Calculated properties

r²SCAN gives hexagonal Ba$_3$Ga$_2$Al$_3$ in P6$_3$/mmc, no. 194 a highest mode slope of 14.1 cm-1/GPa, a highest mode Gruneisen parameter of 1.98, a least Gruneisen parameter of modes from 50 cm-1 of 0.84 and a bulk modulus of 39 GPa.